SrHfAs$_{2}$ (R$\bar{3}$m) / r2SCAN meta-GGA / magnetic moment per formula unit: 0.00 μB
ZrTi$_{3}$C$_{2}$ (P$\bar{3}$m1) / r2SCAN meta-GGA (remark: the magnetic order is undecided) / magnetic moment: 0.42 μB/formula unit
orthorhombic B6 Mn2 Y1 (Immm, No. 71) / r2SCAN meta-GGA / net magnetic moment: 0.00 μB per formula unit
Ba$_{2}$AuP (P2$_{1}$/m) / r2SCAN+rVV10 / net moment per formula unit: 0.00 μB
LTO La$_{2}$NiO$_{4}$ / DFT (PBE) (remark: not the ground state) / total spin moment: 1.26 μB per formula unit
Mg$_{2}$NiBeGe$_{2}$ (P$\bar{4}$m2) / r2SCAN meta-GGA / total magnetic moment: 0.00 μB per formula unit
Mg$_{2}$Si$_{5}$C$_{5}$O$_{4}$ (P3m1) / r2SCAN+rVV10 / net moment: 0.00 μB/formula unit
AgAlSnTe$_{4}$ (I$\bar{4}$) / r2SCAN+rVV10 / net moment: 0.00 μB/formula unit
Lu$_{3}$GaZr$_{2}$F$_{20}$ (C2) / r2SCAN meta-GGA / magnetic moment: 0.00 μB per formula unit
Ba2MnNiO6 (P4/mmm) / r2SCAN meta-GGA (remark: another spin order may be lower) / net magnetic moment: 4.77 μB per formula unit
LaNi$_{12}$B$_{6}$ (Cmc2$_{1}$) / HSE06 hybrid DFT / total spin moment: 0.91 μB/formula unit
CsCrF$_{7}$ (R3) / r2SCAN+rVV10 / magnetic moment: 0.00 μB per formula unit
MgPd$_{3}$Te$_{4}$ (P$\bar{3}$m1) / r2SCAN meta-GGA / total magnetic moment: 0.00 μB per formula unit
Nb$_{2}$OsB$_{2}$ (P4/mnc) / r2SCAN meta-GGA / magnetic moment: 0.00 μB per formula unit
Hg$_{4}$Ti$_{6}$Ta$_{4}$O$_{25}$ (P$\bar{1}$) / r2SCANh / net magnetic moment: 0.00 μB per formula unit
MgNiCuSn (F$\bar{4}$3m) / HSE06 hybrid DFT / net magnetisation per formula unit: 0.00 μB
WMoC$_{2}$ (P$\bar{6}$m2) / r2SCAN meta-GGA / net moment per formula unit: 0.00 μB
Tl$_{2}$CuMnBr$_{5}$ (Cmc2$_{1}$) / r2SCAN+U+rVV10 / net magnetic moment: 0.00 μB/formula unit
La3Ni (Pnma) / r2SCAN meta-GGA / net magnetic moment: 0.37 μB/formula unit
Al$_{31}$RhO$_{48}$ (R3) / r2SCAN meta-GGA / net magnetisation per formula unit: 0.00 μB
InGaSe$_{3}$ (Cc) / r2SCAN+rVV10 / magnetic moment: 0.00 μB per formula unit
Sc$_{2}$HfTiIr$_{4}$ (Pmm2) / r2SCAN meta-GGA / magnetic moment per formula unit: 0.00 μB
Ba$_{4}$MnTi$_{3}$(BO$_{3}$)$_{8}$ (R$\bar{3}$c) / r2SCAN+rVV10 (remark: the magnetic order is undecided) / net magnetic moment: 3.00 μB/formula unit
HoBi (Fm-3m) / r2SCAN meta-GGA (remark: 4f moments left out) / magnetic moment per formula unit: 0.00 μB
T′-phase Sm$_{2}$CuO$_{4}$ / DFT (PBEsol) (remark: other calculations of this phase find no net moment) / total spin moment: 9.81 μB per formula unit
LaY$_{3}$Ni$_{4}$Si$_{4}$ (P4mm) / DFT (PBE) / net magnetisation per formula unit: 0.10 μB
Y$_{3}$MgRh$_{4}$ (R$\bar{3}$m) / r2SCAN meta-GGA / magnetic moment: 0.00 μB per formula unit
MgSi3 (P-3) / r2SCAN meta-GGA / total spin moment: 0.00 μB per formula unit
GdSI (Pmmn) / r2SCAN+rVV10 / magnetic moment per formula unit: 0.00 μB
Sr$_{3}$Ti$_{2}$TaO$_{9}$ (P$\bar{3}$c1) / r2SCAN meta-GGA (remark: the magnetic order is undecided) / magnetic moment: 0.00 μB per formula unit
B19 TiPd (Pmma) / optB88-vdW / net magnetisation per formula unit: 0.00 μB
Ba3Ru2TaO9 (P63/mmc) / r2SCAN meta-GGA / net moment per formula unit: 1.00 μB